{"formula": "MgTeO4", "sg": "P2_1/c", "case": "(010) slab", "xc": "r²SCAN", "surface energy [J/m2]": 1.20}
{"formula": "CsFeH3CP2O10", "sg": "P21/c", "xc": "HSE06", "sizes of the largest moments within atomic spheres (Fe) [μB]": 4.05}